First-principles data

Ho2O2(SO4) (C2/c), electrons | r2SCAN + spin-orbit coupling | Seebeck coefficient (1e+18 cm⁻³ doping, 600 K): -612 μV/K | Seebeck coefficient (1e+19 cm⁻³ doping, 600 K): -414 μV/K | Seebeck coefficient (1e+20 cm⁻³ doping, 600 K): -224 μV/K | Seebeck coefficient (1e+21 cm⁻³ doping, 600 K): -67 μV/K
SrSb₂ (P2₁/m), negative charge carriers (e⁻) | r2SCAN + spin-orbit coupling (remark: The undoped crystal's own electrons and holes change the coefficient by 10 μV/K or more up to 10¹⁹ per cm³ at 300 K, up to 10²⁰ at 600 K and up to 10²⁰ at 900 K, and the second set's often at heavier doping and lower temperature too. Those values hang on the gap, and on giving electrons and holes the same relaxation time. r2SCAN usually makes a gap too narrow. HSE06 gives these bands a gap of 0.07 eV) | Seebeck coefficient (1e+18 cm⁻³ doping, 600 K): -40 μV/K | Seebeck coefficient (1e+19 cm⁻³ doping, 600 K): -62 μV/K | Seebeck coefficient (1e+20 cm⁻³ doping, 600 K): -183 μV/K | Seebeck coefficient (1e+21 cm⁻³ doping, 600 K): -108 μV/K
HfSeS (P3m1), negative charge carriers (e⁻) | r2SCAN + spin-orbit coupling (remark: The undoped crystal's own electrons and holes change the coefficient by 10 μV/K or more up to 10¹⁸ per cm³ at 900 K, and the second set's often at heavier doping and lower temperature too. Those values hang on the gap, and on giving electrons and holes the same relaxation time. r2SCAN usually makes a gap too narrow. HSE06 gives these bands a gap of 1.28 eV) | Seebeck coefficient (1e+18 cm⁻³ doping, 600 K): -700 μV/K | Seebeck coefficient (1e+19 cm⁻³ doping, 600 K): -503 μV/K | Seebeck coefficient (1e+20 cm⁻³ doping, 600 K): -308 μV/K | Seebeck coefficient (1e+21 cm⁻³ doping, 600 K): -134 μV/K
Tl₂CO₃ (C2/m), mobile holes (h⁺) | HSE06 + spin-orbit coupling | Seebeck coefficient (1e+18 cm⁻³ doping, 600 K): 724 μV/K | Seebeck coefficient (1e+19 cm⁻³ doping, 600 K): 526 μV/K | Seebeck coefficient (1e+20 cm⁻³ doping, 600 K): 330 μV/K | Seebeck coefficient (1e+21 cm⁻³ doping, 600 K): 148 μV/K
AgSnAsTe₃ (P2₁/m), negative charge carriers (e⁻) | HSE06 + spin-orbit coupling | Seebeck coefficient (1e+18 cm⁻³ doping, 600 K): -405 μV/K | Seebeck coefficient (1e+19 cm⁻³ doping, 600 K): -404 μV/K | Seebeck coefficient (1e+20 cm⁻³ doping, 600 K): -218 μV/K | Seebeck coefficient (1e+21 cm⁻³ doping, 600 K): -72 μV/K
BaTe₂F₁₀ (C2/c), negative charge carriers (e⁻) | r2SCAN + spin-orbit coupling | Seebeck coefficient (1e+18 cm⁻³ doping, 600 K): -683 μV/K | Seebeck coefficient (1e+19 cm⁻³ doping, 600 K): -485 μV/K | Seebeck coefficient (1e+20 cm⁻³ doping, 600 K): -289 μV/K | Seebeck coefficient (1e+21 cm⁻³ doping, 600 K): -104 μV/K
chalcopyrite ZnGeSb2 (I-42d), electrons | r2SCAN + spin-orbit coupling (remark: The undoped crystal's own electrons and holes change the coefficient by 10 μV/K or more up to 10¹⁸ per cm³ at 300 K, up to 10¹⁹ at 600 K and up to 10²⁰ at 900 K, and the second set's often at heavier doping and lower temperature too. Those values hang on the gap, and on giving electrons and holes the same relaxation time. r2SCAN usually makes a gap too narrow. HSE06 gives these bands a gap of 0.47 eV) | Seebeck coefficient (1e+18 cm⁻³ doping, 600 K): -134 μV/K | Seebeck coefficient (1e+19 cm⁻³ doping, 600 K): -240 μV/K | Seebeck coefficient (1e+20 cm⁻³ doping, 600 K): -162 μV/K | Seebeck coefficient (1e+21 cm⁻³ doping, 600 K): -64 μV/K
CaPtP (Pmc2₁), mobile holes (h⁺) | HSE06 + spin-orbit coupling | Seebeck coefficient (1e+18 cm⁻³ doping, 600 K): -18 μV/K | Seebeck coefficient (1e+19 cm⁻³ doping, 600 K): -1 μV/K | Seebeck coefficient (1e+20 cm⁻³ doping, 600 K): 85 μV/K | Seebeck coefficient (1e+21 cm⁻³ doping, 600 K): 38 μV/K
BaSrAuP (F4̄3m), negative charge carriers (e⁻) | r2SCAN + spin-orbit coupling (remark: The undoped crystal's own electrons and holes change the coefficient by 10 μV/K or more up to 10¹⁹ per cm³ at 900 K, and the second set's often at heavier doping and lower temperature too. Those values hang on the gap, and on giving electrons and holes the same relaxation time. r2SCAN usually makes a gap too narrow. HSE06 gives these bands a gap of 0.91 eV) | Seebeck coefficient (1e+18 cm⁻³ doping, 600 K): -574 μV/K | Seebeck coefficient (1e+19 cm⁻³ doping, 600 K): -378 μV/K | Seebeck coefficient (1e+20 cm⁻³ doping, 600 K): -192 μV/K | Seebeck coefficient (1e+21 cm⁻³ doping, 600 K): -68 μV/K
CaSn₅Te₆ (C2/m), mobile holes (h⁺) | HSE06 + spin-orbit coupling | Seebeck coefficient (1e+18 cm⁻³ doping, 600 K): 465 μV/K | Seebeck coefficient (1e+19 cm⁻³ doping, 600 K): 298 μV/K | Seebeck coefficient (1e+20 cm⁻³ doping, 600 K): 168 μV/K | Seebeck coefficient (1e+21 cm⁻³ doping, 600 K): 65 μV/K
chalcopyrite ZnSnAs2 (I-42d), electrons | HSE06 + spin-orbit coupling | Seebeck coefficient (1e+18 cm⁻³ doping, 600 K): -216 μV/K | Seebeck coefficient (1e+19 cm⁻³ doping, 600 K): -86 μV/K
boron subarsenide (B₆As), negative charge carriers (e⁻) | r2SCAN + spin-orbit coupling | Seebeck coefficient (1e+18 cm⁻³ doping, 600 K): -579 μV/K | Seebeck coefficient (1e+19 cm⁻³ doping, 600 K): -382 μV/K | Seebeck coefficient (1e+20 cm⁻³ doping, 600 K): -196 μV/K | Seebeck coefficient (1e+21 cm⁻³ doping, 600 K): -66 μV/K
CdGaSbTe (R3m), electrons | HSE06 + spin-orbit coupling | Seebeck coefficient (1e+18 cm⁻³ doping, 600 K): -215 μV/K | Seebeck coefficient (1e+19 cm⁻³ doping, 600 K): -93 μV/K
orthorhombic BaGeO₃, mobile holes (h⁺) | HSE06 + spin-orbit coupling (remark: The holes are so heavy that they may hop rather than move in bands, which the calculation assumes) | Seebeck coefficient (1e+18 cm⁻³ doping, 600 K): 853 μV/K | Seebeck coefficient (1e+19 cm⁻³ doping, 600 K): 655 μV/K | Seebeck coefficient (1e+20 cm⁻³ doping, 600 K): 457 μV/K | Seebeck coefficient (1e+21 cm⁻³ doping, 600 K): 259 μV/K
In₂SnTe (I4̄2d), negative charge carriers (e⁻) | r2SCAN + spin-orbit coupling (remark: The undoped crystal's own electrons and holes change the coefficient by 10 μV/K or more up to 10¹⁸ per cm³ at 600 K and up to 10¹⁹ at 900 K, and the second set's often at heavier doping and lower temperature too. Those values hang on the gap, and on giving electrons and holes the same relaxation time. r2SCAN usually makes a gap too narrow. HSE06 gives these bands a gap of 0.19 eV) | Seebeck coefficient (1e+18 cm⁻³ doping, 600 K): -81 μV/K | Seebeck coefficient (1e+19 cm⁻³ doping, 600 K): -73 μV/K
Y₄TiO₄Se₄ (C2/m), mobile holes (h⁺) | HSE06 + spin-orbit coupling | Seebeck coefficient (1e+18 cm⁻³ doping, 600 K): 658 μV/K | Seebeck coefficient (1e+19 cm⁻³ doping, 600 K): 461 μV/K | Seebeck coefficient (1e+20 cm⁻³ doping, 600 K): 269 μV/K | Seebeck coefficient (1e+21 cm⁻³ doping, 600 K): 119 μV/K
Y₂TiMoO₈ (I4̄), negative charge carriers (e⁻) | r2SCAN + spin-orbit coupling | Seebeck coefficient (1e+18 cm⁻³ doping, 600 K): -764 μV/K | Seebeck coefficient (1e+19 cm⁻³ doping, 600 K): -566 μV/K | Seebeck coefficient (1e+20 cm⁻³ doping, 600 K): -368 μV/K | Seebeck coefficient (1e+21 cm⁻³ doping, 600 K): -172 μV/K
AgHgVO₄ (C2), mobile holes (h⁺) | HSE06 + spin-orbit coupling | Seebeck coefficient (1e+18 cm⁻³ doping, 600 K): 733 μV/K | Seebeck coefficient (1e+19 cm⁻³ doping, 600 K): 535 μV/K | Seebeck coefficient (1e+20 cm⁻³ doping, 600 K): 337 μV/K | Seebeck coefficient (1e+21 cm⁻³ doping, 600 K): 145 μV/K
Mg₃BN₃ (P4/mmm), negative charge carriers (e⁻) | HSE06 + spin-orbit coupling | Seebeck coefficient (1e+18 cm⁻³ doping, 600 K): -447 μV/K | Seebeck coefficient (1e+19 cm⁻³ doping, 600 K): -254 μV/K | Seebeck coefficient (1e+20 cm⁻³ doping, 600 K): -96 μV/K
Zn₂OS (I4̄2d), negative charge carriers (e⁻) | r2SCAN + spin-orbit coupling | Seebeck coefficient (1e+18 cm⁻³ doping, 600 K): -371 μV/K | Seebeck coefficient (1e+19 cm⁻³ doping, 600 K): -185 μV/K | Seebeck coefficient (1e+20 cm⁻³ doping, 600 K): -59 μV/K
Cu₂HgSnTe₃S (Cm), negative charge carriers (e⁻) | r2SCAN + spin-orbit coupling (remark: The undoped crystal's own electrons and holes change the coefficient by 10 μV/K or more up to 10¹⁹ per cm³ at 300 K, up to 10¹⁹ at 600 K and up to 10²⁰ at 900 K, and the second set's often at heavier doping and lower temperature too. Those values, of which some even have their sign reversed, hang on the overlap, and on giving electrons and holes the same relaxation time. r2SCAN can close a real gap. HSE06 gives these bands a gap of 0.25 eV) | Seebeck coefficient (1e+18 cm⁻³ doping, 600 K): -12 μV/K | Seebeck coefficient (1e+19 cm⁻³ doping, 600 K): -23 μV/K | Seebeck coefficient (1e+20 cm⁻³ doping, 600 K): -76 μV/K
RhSbS₄ (C2/m), mobile holes (h⁺) | HSE06 + spin-orbit coupling | Seebeck coefficient (1e+18 cm⁻³ doping, 600 K): 661 μV/K | Seebeck coefficient (1e+19 cm⁻³ doping, 600 K): 463 μV/K | Seebeck coefficient (1e+20 cm⁻³ doping, 600 K): 268 μV/K | Seebeck coefficient (1e+21 cm⁻³ doping, 600 K): 109 μV/K
Ca₂HfZrO₆ (P2₁/c), negative charge carriers (e⁻) | HSE06 + spin-orbit coupling | Seebeck coefficient (1e+18 cm⁻³ doping, 600 K): -622 μV/K | Seebeck coefficient (1e+19 cm⁻³ doping, 600 K): -426 μV/K | Seebeck coefficient (1e+20 cm⁻³ doping, 600 K): -248 μV/K | Seebeck coefficient (1e+21 cm⁻³ doping, 600 K): -128 μV/K
Sb₂Se₃ (Fdd2), negative charge carriers (e⁻) | r2SCAN + spin-orbit coupling (remark: The undoped crystal's own electrons and holes change the coefficient by 10 μV/K or more up to 10¹⁹ per cm³ at 600 K and up to 10²⁰ at 900 K, and the second set's often at heavier doping and lower temperature too. Those values hang on the gap, and on giving electrons and holes the same relaxation time. r2SCAN usually makes a gap too narrow. HSE06 gives these bands a gap of 0.39 eV) | Seebeck coefficient (1e+18 cm⁻³ doping, 600 K): -71 μV/K | Seebeck coefficient (1e+19 cm⁻³ doping, 600 K): -230 μV/K | Seebeck coefficient (1e+20 cm⁻³ doping, 600 K): -154 μV/K | Seebeck coefficient (1e+21 cm⁻³ doping, 600 K): -66 μV/K
MgSO₄ (Cmcm), mobile holes (h⁺) | HSE06 + spin-orbit coupling | Seebeck coefficient (1e+18 cm⁻³ doping, 600 K): 772 μV/K | Seebeck coefficient (1e+19 cm⁻³ doping, 600 K): 574 μV/K | Seebeck coefficient (1e+20 cm⁻³ doping, 600 K): 378 μV/K | Seebeck coefficient (1e+21 cm⁻³ doping, 600 K): 190 μV/K
Y2CuInS4 (Cmcm), holes | r2SCAN + spin-orbit coupling (remark: The undoped crystal's own electrons and holes change the coefficient by 10 μV/K or more up to 10¹⁸ per cm³ at 900 K, and the second set's often at heavier doping and lower temperature too. Those values hang on the gap, and on giving electrons and holes the same relaxation time. r2SCAN usually makes a gap too narrow. HSE06 gives these bands a gap of 1.35 eV) | Seebeck coefficient (1e+18 cm⁻³ doping, 600 K): 555 μV/K | Seebeck coefficient (1e+19 cm⁻³ doping, 600 K): 360 μV/K | Seebeck coefficient (1e+20 cm⁻³ doping, 600 K): 181 μV/K | Seebeck coefficient (1e+21 cm⁻³ doping, 600 K): 80 μV/K
PbTe (P6₃/mmc), negative charge carriers (e⁻) | HSE06 + spin-orbit coupling | Seebeck coefficient (1e+18 cm⁻³ doping, 600 K): 3 μV/K | Seebeck coefficient (1e+19 cm⁻³ doping, 600 K): -7 μV/K | Seebeck coefficient (1e+20 cm⁻³ doping, 600 K): -59 μV/K
LiH₄IO₆·H₂O (P1̄), negative charge carriers (e⁻) | HSE06 + spin-orbit coupling | Seebeck coefficient (1e+18 cm⁻³ doping, 600 K): -555 μV/K | Seebeck coefficient (1e+19 cm⁻³ doping, 600 K): -358 μV/K | Seebeck coefficient (1e+20 cm⁻³ doping, 600 K): -173 μV/K | Seebeck coefficient (1e+21 cm⁻³ doping, 600 K): -44 μV/K
Lu(OH)₂Cl (P2₁/m), negative charge carriers (e⁻) | r2SCAN + spin-orbit coupling | Seebeck coefficient (1e+18 cm⁻³ doping, 600 K): -597 μV/K | Seebeck coefficient (1e+19 cm⁻³ doping, 600 K): -400 μV/K | Seebeck coefficient (1e+20 cm⁻³ doping, 600 K): -211 μV/K | Seebeck coefficient (1e+21 cm⁻³ doping, 600 K): -76 μV/K
K₃ErV₂O₈ (P3̄m1), negative charge carriers (e⁻) | r2SCAN + spin-orbit coupling | Seebeck coefficient (1e+18 cm⁻³ doping, 600 K): -717 μV/K | Seebeck coefficient (1e+19 cm⁻³ doping, 600 K): -519 μV/K | Seebeck coefficient (1e+20 cm⁻³ doping, 600 K): -324 μV/K | Seebeck coefficient (1e+21 cm⁻³ doping, 600 K): -148 μV/K
Ba₂SrTeO₆ (R3̄), mobile holes (h⁺) | HSE06 + spin-orbit coupling | Seebeck coefficient (1e+18 cm⁻³ doping, 600 K): 842 μV/K | Seebeck coefficient (1e+19 cm⁻³ doping, 600 K): 644 μV/K | Seebeck coefficient (1e+20 cm⁻³ doping, 600 K): 446 μV/K | Seebeck coefficient (1e+21 cm⁻³ doping, 600 K): 248 μV/K
LiHoO₂ (P2₁/c), negative charge carriers (e⁻) | r2SCAN + spin-orbit coupling | Seebeck coefficient (1e+18 cm⁻³ doping, 600 K): -486 μV/K | Seebeck coefficient (1e+19 cm⁻³ doping, 600 K): -291 μV/K | Seebeck coefficient (1e+20 cm⁻³ doping, 600 K): -119 μV/K